First-principles data

| Compound | Space group | Case | Theory | Remark | Result | experimental value |
|---|---|---|---|---|---|---|
| ZnInPS | R3m | - | r2SCAN + SOC | - | intrinsic conductivity per unit relaxation time (σ/τ) at T = 600 K 2.7e-05 ×10¹⁸ per Ω m s; intrinsic conductivity per unit relaxation time (σ/τ) at T = 900 K 0.0027 ×10¹⁸ per Ω m s | - |
| YNiSb2 | P4/nmm | - | r²SCAN | - | Fermi-level density of states 0.54 per eV per atom | - |
| wurtzite ZnO | - | N-for-O substitution paired with an O vacancy | r²SCAN | - | pairing energy (N(O)^0 + V(O)^2+ → (N(O)-V(O))^2+, positive means attraction) 0.26 eV; pairing energy (N(O)^- + V(O)^2+ → (N(O)-V(O))^+, positive means attraction) 1.04 eV; pairing energy (N(O)^- + V(O)^0 → (N(O)-V(O))^-, positive means attraction) 0.09 eV | - |
| trigonal Pr2O2Se (01-11) grown on orthorhombic Ba3P4 (010) | - | - | r2SCAN+rVV10 with HSE06 band edges | 4f levels left out | valence-band edge of the film above that of the substrate -1.08 eV; conduction-band edge of the film above that of the substrate 0.85 eV | - |
| BaMgCu2 | R-3m | lattice fixed to that of BaMgAu2 | HSE12s | - | theoretical E_gap 0.0 eV | - |
| NaIrTe2 | P-3m1 | - | GGA-PBEsol | without LO-TO splitting | top zone-centre optical mode 186 1/cm | - |
| BaPd2P2 | P4/mmm | lattice fixed to that of CaPd2P2 | HSE03+SOC | - | theoretical E_gap 0.0 eV | - |
| PrPt | Cmcm | - | r²SCAN | - | mean imaginary dielectric constant ε₂ due to interband transitions at wavelengths of 800 to 2500 nm 17 | - |
| Y4CuAg2Zn | R-3m | - | r²SCAN | - | shear elastic modulus 33.0 GPa; modulus of elasticity 85.8 GPa; Poisson's ratio σ 0.30; density ρ 6.37 g/cm3; bulk modulus −V(∂P/∂V) 71.1 GPa; universal elastic anisotropy (AU) 0.12 | - |
| Au2GaAl | P21/c | - | r²SCAN | - | electric field gradient Vzz at Ga -2.75 ×10²¹ V/m²; η of the EFG at Ga 0.99; Ga quadrupolar coupling constant CQ (absolute value) 11.4 MHz; highest Ga NQR frequency 6.53 MHz; electric field gradient Vzz at Al 1.88 ×10²¹ V/m²; η of the EFG at Al 0.31 | - |
| Mg2Zn2SO3 | Cm | - | r²SCAN | - | average distance between S and its 4 nearest neighbours 2.285 Å; average distance between O and its 4 nearest neighbours 2.010 Å | - |
| Ba4Si2Te5Se3 | P1 | (100) surface, ending in Te (out of TeSe) over Ba2SiTe2, from the bulk band edges | HSE06 | - | surface EA 3.5 eV | - |
| LiI | P63/mmc | - | r2SCAN+rVV10 | - | density ρ 4.21 g/cm3; energy above the convex hull of competing phases -936 meV per atom; E_coh per atom 2.90 eV atom⁻¹ | LiI (Fm-3m): density 4.06 g/cm³ (298 K), cohesive energy 130 kcal/mol (heat of vaporization) |
| AgBS2 | R3c | S vacancy | DD-RSH-CAM | - | transition level (2+/0) above Ev 0.67 eV; transition level (2+/0) below Ec 3.19 eV; acceptor level (0/-) above Ev 3.14 eV; acceptor level (0/-) below Ec 0.72 eV; double acceptor level (-/2-) above Ev 3.86 eV; double acceptor level (-/2-) below Ec 0.00 eV | - |
| InGaZnO4 | P2/m | F-for-O substitution paired with a Li-for-Zn substitution, chemically ordered alloy | HSE06 | - | magnetic moment (q = +2) 2 μB; magnetic moment (q = +1) 1 μB; magnetic moment (q = 0) 0 μB | - |
| Ca3Ag2Al9 | Immm | - | r²SCAN | - | interband ε2 at 0.5 eV 42; interband ε2 at 0.75 eV 43; interband ε2 at 1 eV 34; interband ε2 at 1.25 eV 39; interband ε2 at 1.5 eV 46; interband ε2 at 2 eV 27 | - |
| C6H6BrN | P21/m | pressurized to 3 GPa | r2SCAN+rVV10 | doubtful | hole eff. mass (directional harmonic avg.) 3.054 m₀ | - |
| Ir2NiGa | P4/mmm | - | r²SCAN | - | shear elastic modulus 104 GPa; modulus of elasticity 276 GPa; Poisson's ratio σ 0.32; density ρ 16.2 g/cm3; bulk modulus −V(∂P/∂V) 263 GPa; universal elastic anisotropy (AU) 1.8 | - |
| Zn2HfO4 | C2/m | holes | r2SCAN + SOC | - | peak relaxation-time-normalized power factor at 300 K 16 ×10¹⁰ W/(m K² s); peak relaxation-time-normalized power factor at 600 K 47 ×10¹⁰ W/(m K² s); peak relaxation-time-normalized power factor at 900 K 69 ×10¹⁰ W/(m K² s) | - |
| (110)-oriented Ti2VAl3 surface | Cmmm | V termination above Al | r²SCAN | - | work function 3.7 eV | - |
| BiAsSe3 | R3m | - | r2SCAN+rVV10 | - | bulk elastic modulus 37 GPa | - |
| MgHf2C | P63/mmc | - | r²SCAN | - | density ρ 8.98 g/cm3; energy above the convex hull of competing phases 44 meV per atom; E_coh per atom 6.09 eV atom⁻¹; DOS at the Fermi level 0.53 per eV per atom | - |
| Sn(O1−xSx)2 (x = 0.369) | P42/mnm | chemically disordered alloy | r²SCAN | The cell didn't keep the structure that is given, since its atoms moved up to 1.6 Å from their sites, so its values are those of a distorted form | atomic volume 17 Å^3/atom | - |
| PdB2O4 | I-42d | B vacancy, Wyckoff 8d, x = 1.0, y = 0.25, z = 0.12 | r2SCAN with HSE06 band edges | - | number of unpaired electrons per defect of charge 0 3; number of unpaired electrons per defect of charge -1 2; number of unpaired electrons per defect of charge -2 1 | - |